Formula, Space group, Method, Remark, Magnetic moment [μB per formula unit]
HfAs2, Pnma, DFT (r2SCAN), -, 0.00
Mo3TiB4, "Amm2, No. 38", DFT (r2SCAN), -, 0.00
MnLiAsO4, "Pnma, No. 62", DFT (r2SCAN), not the ground state, 5.00
Ga2ZrMg, "P4/mmm, No. 123", DFT (r2SCAN), -, 0.00
ZrCrSe3F, "P3m1, No. 156", r²SCAN+rVV10, the magnetic order is undecided, 3.0
Cu2Pd2Y5, "I4/mmm, No. 139", DFT (r2SCAN), the magnetic order is undecided, 1.21
Al2CuCo2IrMn2, "I222, No. 23", vdW-DF2, another spin order may be lower, 7.86
MnCo3Se4, "P-3m1, No. 164", r²SCAN+rVV10, -, 8.67
MoLu2O6, "C2/c, No. 15", DFT (r2SCAN), -, 0.00
RuTiSr2O6, "I4/m, No. 87", DFT (r2SCAN), -, 2.0
Mo3PdSe8, R-3, r²SCAN+SOC, another spin order may be lower, 4.05
CuLa3O6, "P2/m, No. 10", r²SCAN+U, -, 0.00
CuAgCeGe2, "I-4m2, No. 119", DFT (PBEsol), another spin order may be lower, 0.75
NiFe2, "C2/m, No. 12", HSE12s, -, 7.85
TaLi3Sb8O16, "C222, No. 21", r²SCAN+rVV10, -, 0.00
Ni-diopside (NiCaSi2O6), -, DFT (r2SCAN), -, 0.00